## Ca<sub>6</sub>TeSe<sub>5</sub> [#12]
r2SCAN+rVV10 results
ω<sub>max</sub>: 264 cm⁻¹
highest LO phonon frequency at Γ: 264 cm⁻¹
mean phonon frequency: 149 cm⁻¹
equivalent Debye temperature for the first phonon frequency moment: 286 K
largest phonon DOS gap: 0 cm⁻¹
phonon zero-point energy E<sub>ZP</sub>: 27.7 meV per atom

## AlSiO<sub>3</sub> [#162], fluorine-on-oxygen substitution
r2SCAN with HSE06 band edges results
zero-phonon transition energy for hole capture by the q = 0 defect: 4.26 eV
lattice relaxation energy for hole capture by the 0 charge state: 1.93 eV
average phonon energy for hole capture in charge state 0: 61 meV
Huang–Rhys factor (lower bound) for hole capture in the 0 charge state: 31.7
ΔE<sub>b</sub> (classical, nonradiative hole capture, q = 0): 0.71 eV
peak emission energy E<sub>em</sub> for hole capture at charge 0 (if radiative): 2.33 eV